Simulation summary

compound  space group  case  functional  remark  formation energy [eV/atom]
Zn3P2S8  P-4n2  -  MS2  -  -0.49
InNiPaS₃  Cmcm, orthorhombic  -  DFT-r2SCAN  -  -1.19
TaNbMo6  P4/mmm  1 + 1 superlattice  optB86b-vdW  -  -0.10
PtNiCuAl  Pmmm  -  revTPSS  doubtful: it includes the strain energy of another functional's geometry  -0.56
Ag₅La  F4̄3m, cubic  -  DFT-r2SCAN  -  -0.19
ScMg0.733Al0.267  Pm-3m  random alloy  DFT-r2SCAN  -  -0.17
Cs₂Te₅  C2/m, monoclinic  -  MS1  -  -0.64
AuCaSb  P6₃mc, hexagonal  -  DFT-HSE06  doubtful: it includes the strain energy of another functional's geometry  -0.89